tetragonal BaF<sub>2</sub> (barium fluoride) in #129, [110] axis strained uniaxially by -1.5% by HSE06+BSE => binding energy E<sub>bind</sub> of the lowest momentum-direct exciton 1.186 eV, E<sub>X</sub> (lowest bright state) 7.288 eV, refractive index at 589 nm including excitonic effects 1.660 [experimental value: unstrained BaF2 (8-coordinated Ba): refractive index = 1.475 (at 589 nm)]
SrGa2(P2O7)2 in P-1 by r2SCAN meta-GGA => average phonon frequency of the Sr atoms 112 cm⁻¹, average phonon frequency of the Ga atoms 235 cm⁻¹, average phonon frequency of the P atoms 653 cm⁻¹, average phonon frequency of the O atoms 536 cm⁻¹
orthorhombic BaSr<sub>3</sub>Si<sub>2</sub> in #26 by r2SCAN + SOC (remark: The undoped crystal's own electrons and holes change the coefficient by 10 μV/K or more up to 10¹⁹ per cm³ at 600 K and up to 10²⁰ at 900 K, and the second set's often at heavier doping and lower temperature too. Those values, of which some even have their sign reversed, hang on the gap, and on giving electrons and holes the same relaxation time. r2SCAN usually makes a gap too narrow. HSE06 gives these bands a gap of 0.56 eV) => Seebeck coefficient along a at zero doping and T = 600 K -63 uV/K, Seebeck coefficient along a at zero doping and T = 900 K -116 uV/K, intrinsic S<sub>bb</sub>(300 K) -365 uV/K, intrinsic S<sub>bb</sub>(600 K) -253 uV/K, intrinsic S<sub>bb</sub>(900 K) -213 uV/K
tetragonal MgNi<sub>2</sub>O<sub>4</sub> in #141 by HSE06 hybrid DFT => calculated E<sub>g</sub> 1.8 eV